We ran DFT (PBEsol) on TaWMo2 (F-43m, no. 216) and found that its electronic density of states near the Fermi level (within about 0.2 eV) is 0.426 states/eV per atom, its mean Fermi speed is 7.455 10⁵ m/s, its G_VRH is 120.3 GPa, its E_Hill is 314.7 GPa, its C11 is 474.3 GPa and its C12 is 173.7 GPa.

We ran DFT (PBEsol) on L12 Ni3Ge (Pm-3m) (remark: doubtful) and found that its electron-phonon coupling constant λ is 0.102 and its electron MFP at 300 K is 12.20 nm.